compound  method  remark  volumetric mass density [g/cc]  E [GPa]  mean cation coordination number  mean bond length ⟨d⟩ [angstrom]  energy of formation [eV atom⁻¹]
amorphous Zn78Hf22 oxide  r2SCAN+rVV10  a learned potential made the glass  6.740  97.614  4.603  2.016  -2.164